DFT results

Crystal & Theory & Remark & Modulus of elasticity [GPa] & Mean coordination & Average bond distance [angstrom] & E$_{form}$ [eV per atom] & Pressure (−Tr(σ)/3) [GPa] \\
\hline
glassy B$_{0.49}$Si$_{0.35}$C$_{0.16}$ (2.218 g/cm3) & r2SCAN+rVV10 & a learned potential made the glass & 160 & 4.37 & 1.935 & 0.358 & -6.6 \\